DFT results

DFT-PBE run on rhombohedral BaEuTe2 (R-3m) finished: formation energy = -1.75 eV/atom
DFT-HSE06 run on Li3Sc6Pt4Sb7 (R3) finished: formation energy = -1.07 eV/atom
DFT-r2SCAN run on D022 TiAl3 finished: formation energy = -0.44 eV/atom; vs expt.: formation enthalpy = -146.44 kJ/mol (298 K)
DFT-PBEsol run on B6Sb5As (Cm) finished: formation energy = 0.32 eV/atom
DFT-HSE06 run on tetragonal LiPN2 (I-42d) finished: formation energy = -0.89 eV/atom
DFT (LDA) run on trigonal Ba2SrHg3 (P-3m1) finished: formation energy = -0.61 eV/atom
DFT-r2SCAN run on antifluorite K2O (Fm-3m) finished: formation energy = -1.17 eV/atom; vs expt.: formation enthalpy = -363 kJ/mol (cubic)
DFT-r2SCAN run on tetragonal UZr3C4 (I4/mmm) finished: formation energy = -0.82 eV/atom